rev-vdW-DF2 run on SiNH6F in R3m finished: volume of the unit cell (hexagonal axes, 27 atoms) = 276.5 Å³
AM05 run on Mg3Zn5O8 in Pm finished: volume of the unit cell = 191.6 Å³, number of formula units Z = 1, volume per atom = 11.98 Å³